Simulation summary

Calculations on C₆H₄Cl₂O₂S in P2₁/c with r2SCAN+rVV10 yield a Bader partial charge averaged over C sites of 0.33 e, a Bader partial charge averaged over H sites of 0.08 e, a Bader partial charge averaged over O sites of -1.14 e, a Bader partial charge averaged over S sites of 0.37 e and a Bader partial charge averaged over Cl sites of -0.20 e.

Calculations on CoF₄Fe in P2₁/c with r2SCAN+U yield a Bader partial charge averaged over Co sites of 1.56 e, a Bader partial charge averaged over Fe sites of 1.61 e and a Bader partial charge averaged over F sites of -0.79 e.

Calculations on AgHf₂NSc in P4/mmm with DFT-r2SCAN yield a Bader partial charge averaged over Sc sites of 1.51 e, a Bader partial charge averaged over Hf sites of 1.37 e, a Bader partial charge averaged over Ag sites of -2.11 e and a Bader partial charge averaged over N sites of -2.12 e.

Calculations on AlCaPd₃ in Cm with DFT-r2SCAN yield a Bader partial charge averaged over Ca sites of 1.39 e, a Bader partial charge averaged over Pd sites of -1.05 e and a Bader partial charge averaged over Al sites of 1.76 e.

Calculations on Ge₃Sr₂Zn₅ in P4mm with DFT-r2SCAN yield a Bader partial charge averaged over Sr sites of 1.38 e, a Bader partial charge averaged over Zn sites of -0.02 e and a Bader partial charge averaged over Ge sites of -0.88 e.

Calculations on CaH₆NaRh in F4̄3m with DFT-r2SCAN yield a Bader partial charge averaged over Na sites of 0.85 e, a Bader partial charge averaged over Ca sites of 1.55 e, a Bader partial charge averaged over Rh sites of 0.00 e and a Bader partial charge averaged over H sites of -0.40 e.

Calculations on Cl₈CsPaRb₂ in P2/m with r2SCAN+rVV10 yield a Bader partial charge averaged over Cs sites of 0.87 e, a Bader partial charge averaged over Rb sites of 0.87 e, a Bader partial charge averaged over Pa sites of 2.67 e and a Bader partial charge averaged over Cl sites of -0.66 e.

Calculations on TlSrTiBr6 in Cc with r2SCAN+U+rVV10 yield a Bader partial charge averaged over Tl sites of 0.72 e, a Bader partial charge averaged over Sr sites of 1.62 e, a Bader partial charge averaged over Ti sites of 1.80 e and a Bader partial charge averaged over Br sites of -0.69 e.

With DFT-r2SCAN, we obtain for CaMgSi₂ in Pnma a Bader partial charge averaged over Ca sites of 1.36 e, a Bader partial charge averaged over Mg sites of 1.52 e and a Bader partial charge averaged over Si sites of -1.44 e.

With DFT-r2SCAN, we obtain for HfO₆Sr₂Tc in Fm3̄m a Bader partial charge averaged over Sr sites of 1.64 e, a Bader partial charge averaged over Hf sites of 2.65 e, a Bader partial charge averaged over Tc sites of 2.15 e and a Bader partial charge averaged over O sites of -1.35 e.

Calculations on Au₂NOSc₆ in Fm3̄m with DFT-r2SCAN yield a Bader partial charge averaged over Sc sites of 1.57 e, a Bader partial charge averaged over Au sites of -2.93 e, a Bader partial charge averaged over O sites of -1.55 e and a Bader partial charge averaged over N sites of -2.01 e.

With r2SCAN+rVV10, we obtain for C22H22Ag2N8O6S2 in P-1 a Bader partial charge averaged over Ag sites of 0.59 e, a Bader partial charge averaged over C sites of 0.31 e, a Bader partial charge averaged over O sites of -1.41 e, a Bader partial charge averaged over N sites of -1.33 e, a Bader partial charge averaged over H sites of 0.19 e and a Bader partial charge averaged over S sites of 3.40 e.

With DFT-r2SCAN, we obtain for Ag₅Bi₂O₆ in P3̄1m a Bader partial charge averaged over Ag sites of 0.53 e, a Bader partial charge averaged over Bi sites of 2.06 e and a Bader partial charge averaged over O sites of -1.13 e.

Calculations on PtSnSb in P2/m with DFT-r2SCAN yield a Bader partial charge averaged over Pt sites of -1.06 e, a Bader partial charge averaged over Sn sites of 0.61 e and a Bader partial charge averaged over Sb sites of 0.45 e.

Calculations on AgAl₂CaZn₂ in P3̄m1 with DFT-r2SCAN yield a Bader partial charge averaged over Ca sites of 1.38 e, a Bader partial charge averaged over Ag sites of -0.75 e, a Bader partial charge averaged over Zn sites of -1.11 e and a Bader partial charge averaged over Al sites of 0.79 e.

Calculations on InMg₂Ru₂ in Cmmm with DFT-r2SCAN yield a Bader partial charge averaged over Mg sites of 1.52 e, a Bader partial charge averaged over Ru sites of -1.49 e and a Bader partial charge averaged over In sites of -0.05 e.

With DFT-r2SCAN, we obtain for Ga₂PV₆ in P6̄2m a Bader partial charge averaged over V sites of 0.68 e, a Bader partial charge averaged over Ga sites of -1.08 e and a Bader partial charge averaged over P sites of -1.90 e.

Calculations on CuNiO₄Pd in Imma with r2SCAN+U yield a Bader partial charge averaged over Cu sites of 1.17 e, a Bader partial charge averaged over Ni sites of 1.35 e, a Bader partial charge averaged over Pd sites of 1.48 e and a Bader partial charge averaged over O sites of -1.00 e.

Calculations on Ga₄ScZn in Immm with DFT-r2SCAN yield a Bader partial charge averaged over Sc sites of 1.43 e, a Bader partial charge averaged over Zn sites of -0.03 e and a Bader partial charge averaged over Ga sites of -0.35 e.

Calculations on Sb in I41/amd with r2SCAN+rVV10 yield a Bader partial charge averaged over Sb sites of 0.00 e.

With DFT-r2SCAN, we obtain for Bi₃GaO₆ in Cmc2₁ a Bader partial charge averaged over Bi sites of 1.95 e, a Bader partial charge averaged over Ga sites of 1.86 e and a Bader partial charge averaged over O sites of -1.28 e.

Calculations on Mg2CuAg in P4/mmm with DFT-r2SCAN yield a Bader partial charge averaged over Mg sites of 1.55 e, a Bader partial charge averaged over Cu sites of -1.42 e and a Bader partial charge averaged over Ag sites of -1.69 e.

Calculations on Fe4Ir3Pd in Pmmm with DFT-r2SCAN yield a Bader partial charge averaged over Fe sites of 0.76 e, a Bader partial charge averaged over Ir sites of -0.83 e and a Bader partial charge averaged over Pd sites of -0.55 e.

Calculations on Rb3Eu(BO3)2 in Pnnm with DFT-r2SCAN yield a Bader partial charge averaged over Rb sites of 0.84 e, a Bader partial charge averaged over Eu sites of 2.13 e, a Bader partial charge averaged over B sites of 2.39 e and a Bader partial charge averaged over O sites of -1.57 e.

With r2SCAN+rVV10, we obtain for Au₂BaBiSn in I4̄m2 a Bader partial charge averaged over Ba sites of 1.35 e, a Bader partial charge averaged over Au sites of -0.84 e, a Bader partial charge averaged over Sn sites of 0.22 e and a Bader partial charge averaged over Bi sites of 0.11 e.

With r2SCAN+rVV10, we obtain for Ca2PI in R-3m a Bader partial charge averaged over Ca sites of 1.45 e, a Bader partial charge averaged over P sites of -2.05 e and a Bader partial charge averaged over I sites of -0.85 e.

Calculations on Al₄Au₃Sr₂Zn in P4̄m2 with DFT-r2SCAN yield a Bader partial charge averaged over Sr sites of 1.39 e, a Bader partial charge averaged over Au sites of -2.52 e, a Bader partial charge averaged over Zn sites of -0.67 e and a Bader partial charge averaged over Al sites of 1.36 e.

With DFT-r2SCAN, we obtain for LaYMn2Si2 in P4mm a Bader partial charge averaged over La sites of 1.18 e, a Bader partial charge averaged over Y sites of 1.49 e, a Bader partial charge averaged over Mn sites of 0.32 e and a Bader partial charge averaged over Si sites of -1.65 e.

With DFT-r2SCAN, we obtain for Ge₃Ir₄La₂Sb in P4̄m2 a Bader partial charge averaged over La sites of 1.64 e, a Bader partial charge averaged over Ir sites of -1.12 e, a Bader partial charge averaged over Ge sites of 0.25 e and a Bader partial charge averaged over Sb sites of 0.44 e.

Calculations on Sn₃V₁₂W in Pmmm with DFT-r2SCAN yield a Bader partial charge averaged over V sites of 0.44 e, a Bader partial charge averaged over W sites of -1.60 e and a Bader partial charge averaged over Sn sites of -1.22 e.

With DFT-r2SCAN, we obtain for Sb₄V₅ in I4/m a Bader partial charge averaged over V sites of 0.73 e and a Bader partial charge averaged over Sb sites of -0.92 e.

With DFT-r2SCAN, we obtain for B₂H₁₀In₂N₂O₁₈P₄ in P1̄ a Bader partial charge averaged over N sites of -1.18 e, a Bader partial charge averaged over H sites of 0.53 e, a Bader partial charge averaged over In sites of 2.14 e, a Bader partial charge averaged over B sites of 2.46 e, a Bader partial charge averaged over P sites of 3.90 e and a Bader partial charge averaged over O sites of -1.54 e.